Calculated properties

formula; symmetry; functional; constant-pressure heat capacity C_p at 300 K computed with the r2SCAN functional [J/(mol K)]; observed
ScV₆Ge₆; P6/mmm; r2SCAN, quasi-harmonic to first order, at constant pressure, with the electrons' part, if any; 303; -
ordered Ta₀.₅Nb₀.₅C; R3̄m; r2SCAN, quasi-harmonic to first order, at constant pressure, with the electrons' part, if any; 38.2; -
ordered GaSb₀.₂₅As₀.₇₅; P4̄3m; r2SCAN, quasi-harmonic to first order, at constant pressure, with the electrons' part, if any; 47.0; -
Ru₂Rh; Cmcm; r2SCAN, quasi-harmonic to first order, at constant pressure, with the electrons' part, if any; 72.3; -
Cu₁₃Al₃; P4/mmm; r2SCAN, quasi-harmonic to first order, at constant pressure, with the electrons' part, if any; 386; -
h-magnesia (MgO); -; r2SCAN, quasi-harmonic to first order, at constant pressure, with the electrons' part, if any; 36.8; MgO (phase not stated): heat capacity = 37.2 J/(mol K) (298 K, fused, 99.9% MgO)
AlB2-type vanadium diboride (VB2); P6/mmm; r2SCAN, quasi-harmonic to first order, at constant pressure, with the electrons' part, if any; 46.2; heat capacity = 46.98 J/(mol K) (AlB2 type)
Cs₂Na₂B₁₀O₁₇; C2/c; r2SCAN+rVV10, quasi-harmonic to first order, at constant pressure, with the electrons' part, if any; 431; -